When a neutral vacant germanium site (Va$_{Ge}$) in tetragonal FeGe$_{3}$Ir$_{4}$Y$_{2}$ (P$\bar{4}$m2) (Wyck. 1b, frac. coords. 0.5 0.5 0, Ge-rich environment) is calculated with r2SCAN, the formation energy of the unrelaxed defect is 2.64 eV and the ΔM$_{tot}$ is 0.0 Bohr magnetons.